Computed values

r2SCAN+U predicts that RbBe2VF8 (space group R-3, rhombohedral) has a VBM offset between the two spin channels of 2.34 eV and a width of the fully spin-polarized energy window above the CBM of 1.28 eV.

PBEsol+DMFT predicts that Heusler FeCo2Ge (space group Fm-3m, cubic) has a largest long-lived d-shell local moment in the paramagnetic state of 2.573 Bohr magnetons and a highest instantaneous on-site magnetic moment of the d electrons of 2.760 Bohr magnetons.

HSE06+D3 predicts that sylvanite AgAuTe4 has an isotropic shear modulus of 26.3 GPa, a polycrystalline elastic modulus E of 66.1 GPa, an orientation-averaged Poisson's ratio of 0.258, a C11 of 76.3 GPa, a C12 of 36.9 GPa and a C13 of 27.9 GPa.

r²SCAN predicts that NbTi2C2N (space group P3m1, trigonal) has a ρλ along the c-axis of 15.70 10⁻¹⁶ Ω m².